| Compound | Space group | Case | Theory | Specific surface energy [J m⁻²] |
|---|---|---|---|---|
| CsKIn2Sb8 | Pmn21 | (001) facet | r²SCAN+rVV10 | 0.5 |